| Compound | Symmetry | Functional | Cell volume V (16 atoms) [Å³] |
|---|---|---|---|
| AgCuZnGeTe₄ | I-4, #82 | r²SCAN+rVV10 | 452.6 |